DFT results

crystal & space group & method & result \\
\hline
Pd6Ge2P & P3 & r2SCAN & unit cell volume (18 atoms) 265.5 Å³ \\
Pb₂Ru & I4/mcm & PBEsol & volume of the conventional unit cell (12 atoms) 255.5 Å³; volume per atom 21.29 Å³ \\
F₂IRb & C2/m & vdW-DF2 & unit cell volume (Z = 2) 239.5 Å³ \\
As₃B₂Ga₂N & Cm & HSE06 & conventional cell volume 243.4 Å³; number of atoms in the cell 16 \\